When monoclinic Hf<sub>2</sub>TiNi<sub>3</sub>PdAs<sub>4</sub> in Pm is calculated with r2SCAN, the energy above hull is 26 meV/atom, the cohesive energy is 5.04 eV/atom, the states at Fermi level is 0.16 per eV per atom, the unenhanced Sommerfeld coefficient is 4.1 mJ/(mol K²), the density is 9.34 g/cm³ and the formation energy with spin-orbit coupling is -0.774 eV/atom.
When hexagonal NaAuTe in P6<sub>3</sub>/mmc is calculated with r2SCAN+rVV10, the energy above hull is 19 meV/atom, the cohesive energy is 3.05 eV/atom, the states at Fermi level is 0.03 per eV per atom, the unenhanced Sommerfeld coefficient is 0.21 mJ/(mol K²), the density is 7.48 g/cm³ and the formation energy with spin-orbit coupling is -0.553 eV/atom.
We ran r2SCAN on rhombohedral SrCa<sub>2</sub>Pd<sub>6</sub>Pt<sub>3</sub> in R-3m and found that its energy above hull is 66 meV/atom, its cohesive energy is 4.59 eV/atom, its states at Fermi level is 0.69 per eV per atom, its unenhanced Sommerfeld coefficient is 19.4 mJ/(mol K²), its density is 10.34 g/cm³ and its formation energy with spin-orbit coupling is -0.609 eV/atom.
We ran r2SCAN on Hf3Co2 in C2/m and found that its energy above hull is 95 meV/atom, its cohesive energy is 5.94 eV/atom, its states at Fermi level is 0.69 per eV per atom, its unenhanced Sommerfeld coefficient is 8.15 mJ/(mol K²), its density is 12.59 g/cm³ and its formation energy with spin-orbit coupling is -0.245 eV/atom.
We ran r2SCAN on tetragonal Ti<sub>2</sub>MoGa in P4/mmm and found that its energy above hull is 11 meV/atom, its cohesive energy is 4.87 eV/atom, its states at Fermi level is 0.58 per eV per atom, its unenhanced Sommerfeld coefficient is 5.52 mJ/(mol K²) and its density is 6.89 g/cm³.
We ran r2SCAN on AlBiY₄ in F4̄3m and found that its energy above hull is 83 meV/atom, its cohesive energy is 4.21 eV/atom, its states at Fermi level is 0.65 per eV per atom, its unenhanced Sommerfeld coefficient is 9.12 mJ/(mol K²), its density is 5.60 g/cm³ and its formation energy with spin-orbit coupling is -0.475 eV/atom.
When tetragonal ScIr<sub>5</sub>P in P4/mmm is calculated with r2SCAN, the energy above hull is 82 meV/atom, the cohesive energy is 6.70 eV/atom, the states at Fermi level is 0.68 per eV per atom, the unenhanced Sommerfeld coefficient is 11.13 mJ/(mol K²), the density is 16.64 g/cm³ and the formation energy with spin-orbit coupling is -0.540 eV/atom.
We ran r2SCAN+rVV10 on orthorhombic Ba<sub>4</sub>RhO<sub>2</sub> in Cmcm and found that its energy above hull is 92 meV/atom, its cohesive energy is 4.52 eV/atom, its states at Fermi level is 0.41 per eV per atom, its unenhanced Sommerfeld coefficient is 6.79 mJ/(mol K²) and its density is 6.30 g/cm³.
When MgPd3Zn3 in R-3m is calculated with r2SCAN, the energy above hull is 58 meV/atom, the cohesive energy is 3.15 eV/atom, the states at Fermi level is 0.34 per eV per atom, the unenhanced Sommerfeld coefficient is 5.67 mJ/(mol K²) and the density is 8.10 g/cm³.
We ran r2SCAN on monoclinic Pt<sub>3</sub>Zn<sub>7</sub> in C2/m and found that its energy above hull is 39 meV/atom, its cohesive energy is 3.18 eV/atom, its states at Fermi level is 0.30 per eV per atom, its unenhanced Sommerfeld coefficient is 7.0 mJ/(mol K²), its density is 12.29 g/cm³ and its formation energy with spin-orbit coupling is -0.423 eV/atom.
We ran r2SCAN+rVV10 on monoclinic La<sub>6</sub>Ge<sub>2</sub>PS<sub>3</sub> in C2/m and found that its energy above hull is 17 meV/atom, its cohesive energy is 5.75 eV/atom, its states at Fermi level is 0.22 per eV per atom, its unenhanced Sommerfeld coefficient is 6.1 mJ/(mol K²) and its density is 5.53 g/cm³.
When tetragonal Ca<sub>2</sub>Ni<sub>4</sub>GaGe<sub>3</sub> in P-4m2 is calculated with r2SCAN, the energy above hull is 12 meV/atom, the cohesive energy is 4.26 eV/atom, the states at Fermi level is 0.58 per eV per atom, the unenhanced Sommerfeld coefficient is 13.7 mJ/(mol K²) and the density is 6.20 g/cm³.
We ran r2SCAN on Ca8Rh3Au2 in Cmmm and found that its energy above hull is 57 meV/atom, its cohesive energy is 3.53 eV/atom, its states at Fermi level is 0.31 per eV per atom, its unenhanced Sommerfeld coefficient is 9.6 mJ/(mol K²), its density is 4.95 g/cm³ and its formation energy with spin-orbit coupling is -0.464 eV/atom.
When orthorhombic In<sub>2</sub>MoTeO<sub>8</sub> in Cmmm is calculated with r2SCAN, the energy above hull is 91 meV/atom, the cohesive energy is 4.62 eV/atom, the states at Fermi level is 0.04 per eV per atom, the unenhanced Sommerfeld coefficient is 1.1 mJ/(mol K²), the density is 6.50 g/cm³ and the formation energy with spin-orbit coupling is -1.663 eV/atom.
We ran r2SCAN+rVV10 on orthorhombic Ba<sub>2</sub>GaZrSe<sub>5</sub> in Cmc2<sub>1</sub> and found that its energy above hull is 70 meV/atom, its cohesive energy is 4.71 eV/atom, its states at Fermi level is 0.23 per eV per atom, its unenhanced Sommerfeld coefficient is 4.95 mJ/(mol K²) and its density is 5.47 g/cm³.
We ran r2SCAN on monoclinic La<sub>3</sub>Mg<sub>7</sub>Al<sub>4</sub> in C2/m and found that its energy above hull is 44 meV/atom, its cohesive energy is 2.97 eV/atom, its states at Fermi level is 0.37 per eV per atom, its unenhanced Sommerfeld coefficient is 12.2 mJ/(mol K²) and its density is 3.31 g/cm³.